When Ca2Ti3O8 (C2/m) is calculated with r2SCAN+U, the conventional cell volume is 320.8 Å³, the number of formula units Z is 2 and the volume per atom is 12.34 Å³.
We ran PBEsol on Sr$_2$LaTaO$_6$ (R$\bar{3}$) and found that its conventional cell volume (hexagonal axes) is 450.0 Å³, its number of atoms in the cell is 30 and its volume per atom is 15.00 Å³.
We ran PET-OMat-S (machine-learned potential) on Sc$_3$SnC (Pm$\bar{3}$m) and found that its conventional cell volume is 93.26 Å³ and its number of formula units Z is 1.
We ran r2SCAN on Fe$_6$GaAl (Cmmm) and found that its conventional cell volume (64 atoms) is 772.5 Å³.
We ran MACE-MPA-0 (machine-learned potential) on InAl$_3$AsSb$_3$ (Amm2) and found that its conventional cell volume is 473.6 Å³, its number of formula units Z is 2 and its volume per atom is 29.60 Å³.
When Cu$_2$SnSiO$_6$ (Pmm2) is calculated with PBEsol+U (remark: not the ground state; doubtful: it relaxed to a cell whose proportions differ from the given one's by over 8%), the conventional cell volume is 117.0 Å³ and the number of formula units Z is 1.
We ran PBEsol on TiNbInC (P$\bar{3}$m1) and found that its conventional cell volume is 120.6 Å³, its number of formula units Z is 2 and its volume per atom is 15.07 Å³.
We ran r2SCAN+U on Fe$_3$Cm(BO$_3$)$_4$ (R32) and found that its conventional cell volume (hexagonal axes) is 609.6 Å³ and its number of atoms in the cell is 60.
We ran r2SCAN+U on V2O(BO3) (P21/c) and found that its conventional cell volume (28 atoms) is 273.8 Å³ and its volume per atom is 9.780 Å³.
We ran PBEsol on YMnC (P4/nmm) and found that its conventional cell volume (6 atoms) is 86.81 Å³ and its volume per atom is 14.47 Å³.
We ran r2SCAN on Fe2AlB2 (P4/mbm) and found that its conventional cell volume is 87.90 Å³ and its number of atoms in the cell is 10.
We ran MS-PBEl on Y$_2$BiTe (R$\bar{3}$m) and found that its conventional cell volume (hexagonal axes) is 365.3 Å³ and its number of atoms in the cell is 12.
When Sr3Sc2O6 (I4/mmm) is calculated with optB88-vdW, the conventional cell volume (Z = 2) is 334.4 Å³.
We ran HSEsol on Pb2ScBiO6 (Fm-3m) and found that its conventional cell volume is 549.6 Å³, its number of atoms in the cell is 40 and its volume per atom is 13.74 Å³.
We ran OFR2 on ScHfP$_2$ (P4/mmm) and found that its conventional cell volume is 71.51 Å³, its number of atoms in the cell is 4 and its volume per atom is 17.88 Å³.
When WSSe (P-3m1) is calculated with PET-OMAD-S+D3(BJ) (machine-learned potential), the conventional cell volume (6 atoms) is 106.1 Å³.